Calculated properties

## Rb3K(TeO3)2 (P-3m1)
r2SCAN shifted to the HSE06 gap results
static index of refraction (electronic only): 1.70
ion-clamped dielectric constant: 2.90
n at 589 nm: 1.74
long-wavelength refractive-index anisotropy: 0.083
optical anisotropy Δn (589 nm): 0.095
ν_d: 29

## LaPtAg (Cmcm)
r²SCAN results
perceptual lightness L*: 74
color coordinate a*: -2
b* (CIELAB color): 4
metric chroma C*_ab: 5

## TiOs (R-3m)
GGA-PBEsol results
incompressibility: 270 GPa

## ScAu4 (I4/m)
r²SCAN results
remark: without LO-TO splitting
ω_max(Γ): 213 cm-1